First-principles data

[r²SCAN+rVV10] Al(100) deposited on Cu2CdGeSe4(001): closest atomic contact across the interface = 2.52 Å, interface dipole = -0.0239 eV
[r²SCAN+U] O6Ra2UZr (Fm-3m, no. 225): average electron effective mass = 1.90 m_e
[r2SCAN] Nb5Ir4Au (P4/mmm): interband contribution to ε_2 at 0.5 eV = 88, interband contribution to ε_2 at 0.75 eV = 48, interband contribution to ε_2 at 1 eV = 33, interband contribution to ε_2 at 1.25 eV = 21, interband contribution to ε_2 at 1.5 eV = 16, interband contribution to ε_2 at 2 eV = 24
[r²SCAN+rVV10 with HSE06 band edges] In(101) deposited on ZrO2(001) (tetragonal zirconia type): electron barrier height = 0.965 eV
[r2SCAN] GdO4Zr (P-1, no. 2): density = 7.00 g/cm^3, energy above the convex hull of competing phases = 81 meV/atom, E_coh = 6.89 eV atom⁻¹
[r2SCAN] Y2Sc2O (P4/mmm): ⟨q_Bader⟩(Y) = 0.86 e, ⟨q_Bader⟩(Sc) = -0.08 e, ⟨q_Bader⟩(O) = -1.56 e
[SevenNet-l3i5 (machine-learned potential)] LiSScSe (R3m, no. 160): formation energy per atom = -1.65 eV atom⁻¹
[r2SCAN] Ni5Sb2 (100) (C2/m, no. 12), half a plane of Ni termination above NiSb, NiSb, 2 Ni and 2 Ni: electron work function = 4.44 eV
[PBEsol] CsF4MgTl (I4mm, no. 107): atomic volume = 17.5 A^3/atom
[r²SCAN+rVV10] K2LiTl3Cl6 (C2/m): formation energy per atom = -1.68 eV atom⁻¹
[r²SCAN with the coupling to phonons] Pd2Zn (Pnma, no. 62): electronic heat capacity coefficient calculated with r2SCAN, after any correction for spin-orbit interaction = 1.82 mJ/(mol K²)
[HISS] CdHgNd2 (P4/mmm, no. 123), m/n superlattice, m = 1, n = 1 (remark: doubtful: the cells may be in different spin or electronic states, so their differences needn't come from the stated change): atomic volume = 28.2 A^3/atom
[r²SCAN+rVV10 with HSE06 band edges] MgS(100) on MgCN2(01-12): valence band offset E_v(MgS) − E_v(MgCN2) = 0.462 eV, conduction band offset E_c(MgS) − E_c(MgCN2) = -0.730 eV
[r²SCAN+U] O6Sr2VZr (P-1, no. 2): largest sphere-integrated spin magnetisation = 0.77 Bohr magnetons
[HSE06] CaO5SiTc (C2/c, no. 15): theoretical E_g^dir = 3.07 eV
[r2SCAN] Al5TaTi4 (P4/mmm, no. 123) (remark: metallic, and in good metals electrons carry most of the heat): electronic part of the thermal conductivity at 300 K derived from the electrical resistivity via the W–F law = 38 W/m-K, K/G = 1.61, longitudinal acoustic velocity = 6.75 km s⁻¹, transverse acoustic velocity = 3.94 km s⁻¹, average sound speed v_avg = 4.37 km s⁻¹, Debye temperature (Θ_D) = 514 K, κ_min = 1.3 W/m-K
[r2SCAN] Bi3LaPd12 (P4/mmm, no. 123): EFG V_zz (La) = 1.48 ×10²¹ V/m², electric field gradient asymmetry η at the lanthanum nucleus = 0.00, magnitude of the La quadrupole coupling constant = 7.37 MHz, highest-frequency La NQR line = 1.58 MHz
[OFR2] magnesium hexafluorozirconate (MgZrF6) (P4/mmm, no. 123), +1.6% equibiaxial strain in (001): energy difference ΔE with respect to the unstrained lattice = 6.679 meV/atom, average in-plane stress (tensile positive) = 3.740 GPa
[r2SCAN] La5Sc4Ge4 (I4/m): atomic volume = 27.0 A^3/atom
[r2SCAN] AuPt2V (P4/mmm, no. 123): EFG V_zz (V) = 2.96 ×10²¹ V/m², magnitude of the V quadrupole coupling constant = 3.72 MHz, highest-frequency V NQR line = 0.784 MHz
[r2SCAN] AlBaSn3 (Cmcm, no. 63): average Bader volume of Ba = 29.3 Å³, average Bader volume of Al = 15.8 Å³, average Bader volume of Sn = 34.6 Å³
[r²SCAN+rVV10] BaMnSn2Se4 (Cmcm): electron mass parallel to the c-axis = 0.59 m_e, electron effective mass along a = 0.72 m_e, electron effective mass along b = 0.81 m_e
[HSE06 with spin–orbit coupling] Ba3Sc4O9 (R-3m), holes: absolute Seebeck coefficient S(T = 600 K) at doping level N = 1e+18 cm⁻³ = 665 μV/K, absolute Seebeck coefficient S(T = 600 K) at doping level N = 1e+19 cm⁻³ = 467 μV/K, absolute Seebeck coefficient S(T = 600 K) at doping level N = 1e+20 cm⁻³ = 279 μV/K, absolute Seebeck coefficient S(T = 600 K) at doping level N = 1e+21 cm⁻³ = 148 μV/K
[r²SCAN+rVV10] CaFS2Sn (P4/nmm, no. 129): orbital-resolved DOS at E_F for Ca 3d (eV⁻¹ per Ca atom) = 0.006, orbital-resolved DOS at E_F for Sn 5s (eV⁻¹ per Sn atom) = 0.18, orbital-resolved DOS at E_F for Sn 5p (eV⁻¹ per Sn atom) = 0.13, orbital-resolved DOS at E_F for S 3p (eV⁻¹ per S atom) = 0.13, orbital-resolved DOS at E_F for F 2p (eV⁻¹ per F atom) = 0.003